Computed values

* AgIn2AsS2 (Cm): DD-r²SCANH with spin-orbit coupling energy by which the lowest direct gap exceeds the band gap with the DD-r2SCANH functional 0.00 eV
* CrTi4O11 (P21/m): DD-r²SCANH energy by which the lowest direct gap exceeds the band gap with the DD-r2SCANH functional 0.45 eV
* LaP3O9 (C2221): DD-r²SCANH with spin-orbit coupling energy by which the lowest direct gap exceeds the band gap with the DD-r2SCANH functional 0.00 eV
* KBaVO4 (Pnma): DD-r²SCANH with spin-orbit coupling energy by which the lowest direct gap exceeds the band gap with the DD-r2SCANH functional 0.02 eV
* ordered ZrSe0.5S2.5 (Pm): DD-r²SCANH with spin-orbit coupling energy by which the lowest direct gap exceeds the band gap with the DD-r2SCANH functional 0.05 eV
* CsPt2Se3 (R-3m): DD-r²SCANH with spin-orbit coupling energy by which the lowest direct gap exceeds the band gap with the DD-r2SCANH functional 0.00 eV